According to PBEsol, KNiAu3C6N6 in P312 has a cell volume V of 293.4 Å³ and a number of atoms in the cell of 17. At the SevenNet-0 (machine-learned potential) level, AlIn₄Sb₅ in #82 shows a conventional cell volume (20 atoms) of 705.2 Å³. At the vdW-DF-cx level, wurtz-kesterite SnZnLi₂Se₄ shows a unit cell volume of 396.2 Å³ and a number of formula units Z of 2. According to r²SCAN+rVV10, AsPO₄ in #62 has a volume of the conventional unit cell of 297.4 Å³ and a number of atoms in the cell of 24. According to PET-MAD-S 1.6 (machine-learned potential), TiP in P63/mmc (remark: doubtful: it relaxed to a cell whose proportions differ from the given one's by over 8%) has a conventional cell volume (4 atoms) of 61.62 Å³ and a volume per atom of 15.41 Å³. According to PET-OMAD-S (machine-learned potential), ZnRu₂W in #225 has a volume of the conventional unit cell (Z = 4) of 221.3 Å³. At the r2SCAN level, Mg₂NaCs₁₁Ge₁₆ in #4 shows a volume of the conventional unit cell of 2504 Å³ and a number of formula units Z of 2. According to PBE, HfPbBa₂O₆ in #123 has a unit cell volume (10 atoms) of 155.4 Å³. According to r²SCAN+rVV10, InCd₂AgSe₄ in #121 has a conventional cell volume of 448.0 Å³ and a number of formula units Z of 2. According to r2SCAN, Ga₃ZnTi₂ in #65 has a cell volume of 182.0 Å³ and a number of formula units Z of 2. At the r2SCAN level, Al₁₈AuPtBa₅ in #2 shows a cell volume V of 1160 Å³, a number of atoms in the cell of 50 and a volume per atom of 23.19 Å³. According to LDA, InTaSe₂ in #187 has a cell volume V (4 atoms) of 88.81 Å³.